First-principles data

Ta2WSiC4 [P3m1]
functional: DFT (r2SCAN)
a: 3.251 Å
unit-cell edge length c: 11.22 Å
mass per unit volume: 10.05 g/cc
average distance from each atom to its closest neighbor: 1.977 Å
minimum first-shell distance around C: 1.906 Å
distance from C to its farthest first-shell neighbor: 2.162 Å

ordered CdS<sub>0.8</sub>Se<sub>0.2</sub> [R3m], (0001) plane strained biaxially by +0.5%
functional: DFT (r2SCAN)
volume: 26.3 Å³ per atom

CaSnO<sub>3</sub> [Cmcm]
functional: DFT (r2SCAN)
c-axis hole effective mass: 1.9 m_e
effective hole mass parallel to a: 5.2 m_e
hole effective mass along [010]: 6.7 m_e

zinc-blende ZnSe, V<sub>Zn</sub>
functional: hybrid DFT (HSE06)
remark: the host may rearrange around v_Zn(+1); shallow levels aren't counted
upper limit of the stable charge-state range: 1 e

Eu<sub>3</sub>Sb<sub>5</sub>O<sub>12</sub> [I-43m]
functional: DFT (r2SCAN)
absolute local spin moment on Eu including SOC: 5.93 μB
net spin magnetic moment including spin–orbit interaction: 17.93 μB per formula unit

La<sub>4</sub>IrAu [P2<sub>1</sub>/m]
functional: DFT (r2SCAN)
mean atoms-in-molecules (AIM) charge on La: 1.01 e
mean atoms-in-molecules (AIM) charge on Ir: -2.23 e
mean atoms-in-molecules (AIM) charge on Au: -1.82 e

amorphous Al50Hf50 oxide
functional: r2SCAN+rVV10
remark: a learned potential made the glass
dens.: 6.90 g/cc

FrK2I2Cl [Cm]
functional: DFT-PBEsol
volume: 43.1 Å³ per atom

PdSc<sub>2</sub>O<sub>4</sub> [P-1]
functional: DFT (r2SCAN)
volume: 12.5 Å³ per atom

La<sub>8</sub>Sn<sub>5</sub>Te [I-4]
functional: DFT (r2SCAN)
bulk modulus K: 50 GPa

Ag<sub>3</sub>AsS<sub>4</sub> [Pmn2<sub>1</sub>]
functional: r2SCAN+rVV10
mass per unit volume: 5.01 g/cc
decomposition energy (negative if stable): 11 meV/atom
energy of cohesion: 3.23 eV per atom

Ca<sub>2</sub>MgCrN<sub>4</sub> [Pmn2<sub>1</sub>]
functional: DFT (r2SCAN)
phonon frequency ω of the mode with the highest Raman intensity: 891 cm⁻¹
percent area of the most intense Raman band: 14
Raman scattering efficiency S of the strongest mode: 230 ×10⁻⁹ per cm per sr
Raman efficiency summed over all modes: 1600 ×10⁻⁹ per cm per sr
average high-frequency dielectric constant ε<sub>∞</sub>: 5.44

Mg<sub>2</sub>CdTe<sub>3</sub> [Cc]
functional: r2SCAN+rVV10
convex hull distance ΔE<sub>hull</sub>: 2 meV/atom
energy of cohesion: 2.94 eV per atom
mass per unit volume: 4.46 g/cc
energy of formation including the spin-orbit interaction: -0.847 eV per atom

amorphous Ge13S49Se27Te11
functional: r2SCAN+rVV10
remark: a learned potential made the glass; this method failed its lab check; its conductivities tend to be low
Allen-Feldman thermal conductivity at 600 K: 0.131 W/m-K

Au<sub>4</sub>Si [Im-3m]
functional: DFT (r2SCAN)
interband imaginary permittivity ε″ at 0.5 eV: 48
interband imaginary permittivity ε″ at 0.75 eV: 110
interband imaginary permittivity ε″ at 1 eV: 75
interband imaginary permittivity ε″ at 1.25 eV: 47
interband imaginary permittivity ε″ at 1.5 eV: 36
interband imaginary permittivity ε″ at 2 eV: 25

C<sub>6</sub>H<sub>6</sub>N<sub>2</sub>O<sub>8</sub>U [Pc]
functional: r2SCAN+rVV10
bulk modulus K: 25 GPa

ZrIrCu<sub>4</sub> [F-43m]
functional: DFT (r2SCAN)
elastic tensor component C<sub>11</sub>: 306 GPa
elastic tensor component C<sub>12</sub>: 138 GPa
elastic tensor component C<sub>44</sub>: 67.5 GPa

PrNi<sub>3</sub>In<sub>6</sub> [Pmmn]
functional: DFT (r2SCAN)
elastic shear modulus: 44.4 GPa
modulus of elasticity in tension: 114 GPa
ν: 0.28
mass per unit volume: 8.39 g/cc
hydrostatic bulk modulus: 86.4 GPa
A^U: 0.22

MgPdAu6 [Fmmm]
functional: DFT (r2SCAN)
unscreened plasma frequency: 7.12 eV
rms electron group velocity at E<sub>F</sub>: 10.5 ×10⁵ m/s
product of electrical resistivity ρ and carrier mean free path λ: 10.5 ×10⁻¹⁶ Ω m²
ħω_p,min: 6.61 eV
largest principal plasma frequency: 7.60 eV
resistivity scaling figure of merit ρλ for the best axis: 9.35 ×10⁻¹⁶ Ω m²

HfRhAu [I4mm]
functional: DFT (r2SCAN)
N(E<sub>F</sub>): 0.67 per eV per atom

PdAgZnIn [F-43m]
functional: DFT-PBEsol
bulk modulus K: 126 GPa

CaLaCuGe<sub>3</sub> [Fmmm]
functional: DFT (r2SCAN)
interband imaginary permittivity ε″ at 0.5 eV: 12
interband imaginary permittivity ε″ at 0.75 eV: 18
interband imaginary permittivity ε″ at 1 eV: 16
interband imaginary permittivity ε″ at 1.25 eV: 16
interband imaginary permittivity ε″ at 1.5 eV: 18
interband imaginary permittivity ε″ at 2 eV: 18

Zn<sub>2</sub>PaI<sub>8</sub> [C2/m]
functional: r2SCAN+rVV10
electric field gradient V<sub>zz</sub> at Zn: 0.45 ×10²¹ V/m²
asymmetry parameter η of the Zn EFG tensor: 0.73
magnitude of e²qQ/h at the Zn site: 1.33 MHz
highest nuclear quadrupole resonance frequency of zinc: 0.369 MHz

ordered HfS<sub>0.5</sub>Se<sub>1.5</sub>, As<sub>S</sub> in a sheet, 25% As substitution
functional: TASK
remark: doubtful
WF: 6.15 eV